Simulation summary

| formula | symmetry | system | theory | result |
|---|---|---|---|---|
| K₄P₃ | Cmcm | electrons as charge carriers | HSE06 + spin-orbit coupling | Seebeck coefficient at 900 K and a carrier concentration of 1e+18 cm⁻³ 0 μV K⁻¹; Seebeck coefficient at 900 K and a carrier concentration of 1e+19 cm⁻³ 0 μV K⁻¹; Seebeck coefficient at 900 K and a carrier concentration of 1e+20 cm⁻³ 1 μV K⁻¹; Seebeck coefficient at 900 K and a carrier concentration of 1e+21 cm⁻³ 9 μV K⁻¹ |
| Li₂SrSnSe₄ | I4̄2m | - | GW (G₀W₀@HSE06) | calculated minimum direct band gap 3.370 eV |
| TaMnCoAl | F4̄3m | (110) surface, without spin polarization | r2SCAN | electron work function 4.64 eV |
| Bi₆VO₈(PO₄)₂ | C2 | - | r²SCAN+U | P 3p orbital occupancy per atom 1.1; occupied P 3p band centre relative to the VBM -5.77 eV; O 2p orbital occupancy per atom 5.0; occupied O 2p band centre relative to the VBM -3.30 eV |
| WMoIrAg | - | (001) slab, thickness t ≈ 10 Å (ordered-cell indices), Ta substitution at the outermost Mo sites | PBEsol | density of states within about 0.2 eV of the Fermi energy 0.666 states/eV per atom |
| TlTm(SO₄)₂ | C2/m | - | r2SCAN | CBM effective mass 0.71 m_0 |
| CaMnP₂O₇ | P1̄ | chlorine-on-oxygen substitution (Cl_{O}) (site 7 of 7), on 1 of 28 sublattice sites | r2SCAN | calculated largest spacing between adjacent energy levels near the Fermi level 1.848 eV; calculated E_gap (HOMO-LUMO) 1.201 eV |
| AlIn3N2PAs | P1 | - | PET-MAD-S 1.6 (machine-learned potential) | lowest zone-center optical phonon frequency (negative if imaginary) 83.69 cm⁻¹ |
| CdZnSi₂P₄ | I4̄ | lithium-on-cadmium substitution (Li_{Cd}), defect formation energy minimized over growth conditions | r²SCAN with HSE06 band edges | formation energy (EF = Eg/2) 0.32 eV |
| LaAg₅S₄ | C2/m | - | r2SCAN | conduction-band density-of-states effective mass 0.16 m_0; electron effective density of states (Nc) at 300 K 1.6e+18 cm^-3; energy separation to the next conduction band 1.89 eV; hole effective mass 0.86 m_0; hole DOS effective mass 1.9 m_0; effective density of states in the valence band at 300 K 6.7e+19 cm^-3 |
| CaMnZnP | P4/nmm | - | r2SCAN | total magnetic moment per atom 0.00 μB per atom |
| K₅Bi₂F₁₂ | C2/m | - | r2SCAN | transport spin polarization Pt -52 % |